Computed values

non-crystalline Fe–Mo–P (69 at.% Fe, 7 at.% Mo and 24 at.% P) by DFT-r2SCAN (remark: a learned potential made the glass; this method failed its lab check) => lattice thermal conductivity at 300 K 0.82 W/(m·K)